Calculated properties

formula  symmetry  method  result
TiMo  Imma  r2SCAN  unit cell volume (Z = 4) 127.8 Å³; volume per atom 15.97 Å³
B2NAs  R3m  PET-OMat-S (machine-learned potential)  unit cell volume (hexagonal axes, Z = 3) 119.2 Å³
Sr2(NO3)(OH)3  P-62m  r2SCAN  unit cell volume 134.0 Å³; number of atoms in the cell 12; volume per atom 11.17 Å³
Ca8Mg2Rh  C2/m  r2SCAN  unit cell volume (Z = 2) 744.9 Å³; volume per atom 33.86 Å³
BaYNaTe3  Cmcm  r2SCAN  unit cell volume 825.5 Å³; number of atoms in the cell 24
PdPt5Ge3  Amm2  PBE  unit cell volume 285.8 Å³; number of formula units Z 2
FeB-type YNi  Pnma  MS2  unit cell volume (Z = 4) 158.7 Å³
Ni4Au3Al  Fmmm  r2SCAN  unit cell volume (32 atoms) 428.4 Å³
Li2Zn2AsP  P-4m2  LDA  unit cell volume 92.94 Å³; number of atoms in the cell 6; volume per atom 15.49 Å³
In2WO3  P-1  r2SCAN  unit cell volume 1179 Å³; number of formula units Z 12
NbRuZn2  P4/mmm  HISS+SOC  unit cell volume 58.69 Å³; number of atoms in the cell 4
ScPt2B2C  I4/mmm  r2SCAN  unit cell volume 148.6 Å³; number of formula units Z 2
TiGeRuO6  Pmn2_1  r2SCAN  unit cell volume (18 atoms) 182.7 Å³
CoRu3GeSi3  Pm  LDA  unit cell volume 104.0 Å³; number of atoms in the cell 8
silver gallium ditelluride  P3m1  LDA  unit cell volume (Z = 1) 118.1 Å³
Cu6MnO8  R-3m  MACE-MPA-0 (machine-learned potential)  unit cell volume (hexagonal axes, 45 atoms) 455.6 Å³; volume per atom 10.12 Å³